We ran HSE06 on Pt2Mo-type VNi2 (Immm) and found that its unit cell volume is 66.01 Å³, its number of formula units Z is 2 and its volume per atom is 11.00 Å³. We ran HSE06 on TaTiSi2As2 (P4mm) and found that its unit cell volume (6 atoms) is 93.94 Å³. We ran r²SCAN on Ba3La4O9 (R3) and found that its unit cell volume (hexagonal axes) is 949.9 Å³ and its number of formula units Z is 3. When Tl2PbO2 (Cmcm) is calculated with r2SCAN+rVV10, the unit cell volume (20 atoms) is 446.0 Å³. When Ta4Nb3Ru (P4/mmm) is calculated with r²SCAN, the unit cell volume is 138.8 Å³ and the number of atoms in the cell is 8. When ZnAlAsS (R3m) is calculated with mBEEF (remark: doubtful: the cell isn't fully relaxed), the unit cell volume (hexagonal axes, Z = 3) is 258.7 Å³. We ran r2SCAN+rVV10 on ordered Sn0.5Ge0.5Te (Pm) and found that its unit cell volume is 120.5 Å³ and its number of atoms in the cell is 4. We ran PET-OMat-S (machine-learned potential) on V2Ir3In (P4/mmm) and found that its unit cell volume is 90.26 Å³ and its number of formula units Z is 1. We ran r2SCAN+rVV10 on K2AgU2Se6 (C2/m) and found that its unit cell volume (22 atoms) is 669.9 Å³ and its volume per atom is 30.45 Å³. When GaZn (P4/mmm) is calculated with r²SCAN, the unit cell volume is 33.04 Å³ and the number of formula units Z is 1. When zinc-blende cadmium monosulfide is calculated with PBE+D3, the unit cell volume is 200.6 Å³ and the number of formula units Z is 4. When Hf8HgZn2C6Bi (P21/m) is calculated with r²SCAN, the unit cell volume is 560.9 Å³ and the number of formula units Z is 2. We ran r²SCAN on Ru3Rh (Pm-3m) and found that its unit cell volume (4 atoms) is 54.47 Å³. When LiBe2(BO3)F2 (R32) is calculated with r²SCAN, the unit cell volume (hexagonal axes, 27 atoms) is 250.6 Å³ and the volume per atom is 9.280 Å³. When Bi12ScO20 (I23) is calculated with r²SCAN, the unit cell volume (66 atoms) is 1053 Å³. We ran PBEsol on Fe2Ni3Pt (P4/mmm) and found that its unit cell volume (6 atoms) is 69.64 Å³. We ran r²SCAN on Rb2PdF3Cl (Amm2) and found that its unit cell volume is 314.0 Å³ and its number of formula units Z is 2. When tetragonal zirconium(IV) oxide is calculated with r²SCAN, the unit cell volume (6 atoms) is 67.79 Å³. We ran SevenNet-0+D3(BJ) (machine-learned potential) on CuZrMoO6 (P42nm) and found that its unit cell volume is 212.9 Å³, its number of formula units Z is 2 and its volume per atom is 11.83 Å³. We ran r²SCAN on Tc2Os7C (P-6m2) and found that its unit cell volume (10 atoms) is 131.8 Å³. We ran EAM (force field) on Ag5Al3 (C2/m) (remark: doubtful: it relaxed to a cell whose proportions differ from the given one's by over 8%) and found that its unit cell volume is 267.7 Å³ and its number of formula units Z is 2. When Cs3MgInSn3 (P212121) is calculated with HSEsol, the unit cell volume is 1427 Å³, the number of atoms in the cell is 32 and the volume per atom is 44.58 Å³. We ran PET-OMAD-S (machine-learned potential) on AuCu3-type ScGa3 and found that its unit cell volume is 66.19 Å³, its number of formula units Z is 1 and its volume per atom is 16.55 Å³. We ran r²SCAN on beta-nickel monoaluminide and found that its unit cell volume (Z = 1) is 23.48 Å³.